crystal; space group; functional; result
ScHfP2; #123; PET-OMAD-S (machine-learned potential); "cell volume V (4 atoms) 70.42 Å³; volume per atom 17.61 Å³"
Cd2Ru2O7; #227; PBEsol; "cell volume V 1026 Å³; number of formula units Z 8"
TaMo4; #139; EAM (force field); "cell volume V 160.1 Å³; number of formula units Z 2"
La2Cu2I; P-6m2; SCAN; "cell volume V (Z = 1) 136.5 Å³; volume per atom 27.29 Å³"
ZrPdSn; #194; r2SCAN+D3(BJ); "cell volume V 113.9 Å³; number of atoms in the cell 6; volume per atom 18.98 Å³"
RbSnAs; #160; HSE06; "cell volume V (hexagonal axes) 305.6 Å³; number of formula units Z 3"
Li15Au17; Fm-3m; r2SCAN; "cell volume V 1929 Å³; number of formula units Z 4"
ST12 silicon; -; r2SCAN; cell volume V (12 atoms) 219.9 Å³